First-principles data

C6H10Cl4N4Pt (space group P-1), pressurized to 1.5 GPa by rVV10 => calculated band gap 2.05 eV
ordered TlSe0.5S0.5 (space group Fmmm) by HSE06 => calculated band gap 0.92 eV